Fe3 Hf4 Zn1 (P4/mmm); r2SCAN meta-GGA; net spin moment μ$_{S}$ from a spin-orbit calculation 0.65 μB per formula unit
Ca2 Ir1 Rh3 Sb4 (P$\bar{4}$m2); r2SCAN meta-GGA; net spin moment μ$_{S}$ from a spin-orbit calculation 0.19 μB per formula unit
Zr5Hg3 (P4/mmm); r2SCAN meta-GGA; net spin moment μ$_{S}$ from a spin-orbit calculation 0.00 μB per formula unit
Ag2 Ga1 S4 Sn1 (I$\bar{4}$); r2SCAN meta-GGA; net spin moment μ$_{S}$ from a spin-orbit calculation 0.93 μB per formula unit
Y5Pb3 (P63/mcm); r2SCAN meta-GGA; net spin moment μ$_{S}$ from a spin-orbit calculation 0.64 μB per formula unit
Mn5 Sb1 (Cmmm); r2SCAN meta-GGA; net spin moment μ$_{S}$ from a spin-orbit calculation 3.17 μB per formula unit
Ba8 Bi3 Sb2 (Cmmm); r2SCAN+rVV10; net spin moment μ$_{S}$ from a spin-orbit calculation 0.84 μB per formula unit